* Li2Hg (P6222), (11-21) surface: r2SCAN surface energy per unit area 0.6 J/m²
* Hf3Ni12Sn (P4/mmm): r2SCAN theoretical SOC-corrected band gap 0.00 eV
* Cd4Zn2STe5 (P3m1): r2SCAN theoretical density 5.512 g/cm3, mean nearest-neighbour (NN) spacing 2.698 Å, lattice parameter a 4.447 Å, cell parameter along the c axis 22.00 Å, ⟨dNN⟩ (Zn site, 4-fold coordination) 2.652 Å
* O20SiV7 (P-1): r2SCAN+U K0 29 GPa
* Al4Fe3Ni (P4/mmm): r2SCAN theoretical density 5.52 g/cm3, energy above the convex hull of competing phases 28 meV per atom, cohesive energy of the solid 4.46 eV per atom, density of states at the Fermi level 0.30 per eV per atom
* MnNb3Se6 (P6322), (0001) surface, ending in 3 Se over 3 Nb: r2SCAN WF 5.6 eV
* CuSc2Zn (Cmcm): r2SCAN elastic tensor component C11 118 GPa, elastic tensor component C12 71.4 GPa, elastic tensor component C13 54.4 GPa, elastic tensor component C22 136 GPa, elastic tensor component C23 66.4 GPa, elastic tensor component C33 145 GPa
* C5TaTi4 (I4/m): r2SCAN shear modulus G 211 GPa, Young's modulus 507 GPa, Poisson's ratio σ 0.20, theoretical density 6.94 g/cm3, bulk modulus B 279 GPa, universal anisotropy index (5G_V/GR + KV/KR − 6) 0.01
* AlPdYb (Pnma): r2SCAN K0 88 GPa
* La3O12Sc5 (Ia-3d): r2SCAN shifted to the HSE06 gap RI (long-wavelength limit) 1.96, high-frequency relative permittivity 3.85, index of refraction at 589 nm 2.00, Abbe number (νd) 40, optical absorption edge at 1 μm⁻¹ (direct transitions only) 6.08 eV, theoretical absorption onset relative to the band gap 0.87 eV
* Ba2ZnO3 (C2/c): HSE06 theoretical minimum direct band gap 4.44 eV, theoretical SOC-corrected band gap 4.43 eV, theoretical density 6.15 g/cm3, energy above the convex hull of competing phases -18 meV per atom
* CaIn4S8Sn (R3m): r2SCAN+rVV10 average atomic basin volume of calcium from Bader analysis 15.3 Å³, average atomic basin volume of indium from Bader analysis 17.1 Å³, average atomic basin volume of tin from Bader analysis 20.4 Å³, average atomic basin volume of sulfur from Bader analysis 30.2 Å³
* La2Pt3Ga6 (P-62m): r2SCAN distance between the nearest platinum and gallium atoms 2.53 Å, distance between the nearest lanthanum and gallium atoms 3.25 Å
* Cs3KO8Tc2 (C2/m): r2SCAN distance to the convex hull 0.0 meV per atom, cohesive energy of the solid 4.59 eV per atom, theoretical density 4.20 g/cm3
* Al2N2O3SiSr(010) (P212121), Sr termination above N (out of AlN), Al (out of AlN) and O: r2SCAN surface relaxation Δz of the outer Sr atoms (relative to the slab center, outward positive) -0.35 Å
* BGGSe (C2/c): r2SCAN+rVV10 shifted to the HSE06 gap refractive index nb at 589 nm 2.59, n (λ = 589 nm, E at 10° to c) 2.63, index of refraction at 589 nm along a principal axis tilted 14° from a 2.77
* Fe6RhPt (P4/mmm): r2SCAN theoretical SOC-corrected band gap 0.00 eV
* Rb3OF (C2/c): r2SCAN+rVV10 distance to the convex hull 74 meV per atom, cohesive energy of the solid 3.01 eV per atom, theoretical density 3.40 g/cm3
* chalcopyrite beryllium silicon nitride (I-42d), temperature: 300, bands: hse06, carriers: holes, doping: 19: strained cells' stresses (r2SCAN) longitudinal modulus used as AMSET input 489 GPa
* beta-gallium sesquiselenide (Cc), conduction electrons: r2SCAN+SOC absolute Seebeck coefficient S(T = 600 K) at doping level N = 1e+18 cm⁻³ -385 μV/K, absolute Seebeck coefficient S(T = 600 K) at doping level N = 1e+19 cm⁻³ -205 μV/K, absolute Seebeck coefficient S(T = 600 K) at doping level N = 1e+20 cm⁻³ -120 μV/K
* InOTi3 (Pm-3m): r2SCAN shear modulus G 83 GPa, Young's modulus 207 GPa
* CS4Sc8 (R-3m): r2SCAN plasma frequency 1.52 eV, r.m.s. Fermi speed 2.05 ×10⁵ m/s, resistivity–mean free path product (ρλ) 49.1 ×10⁻¹⁶ Ω m², lowest free-carrier plasma energy 1.42 eV, ħω_p (max) 1.68 eV, ρ0λ along the best axis 39.6 ×10⁻¹⁶ Ω m²
* C6H14O5 (P21): r2SCAN+rVV10 shifted to the HSE06 gap optical absorption edge at 1 μm⁻¹ (direct transitions only) 7.58 eV, theoretical absorption onset relative to the band gap 0.41 eV, optical absorption edge at 10 μm⁻¹ (direct transitions only) 8.45 eV, α_direct at λ = 589 nm 0.00 per μm, ideal solar conversion efficiency of a 0.5 micron thick PV cell without phonon-assisted absorption 0.0 %
* H2PaSiTc (Cmcm): r2SCAN density of states at the Fermi energy 0.57 per eV per atom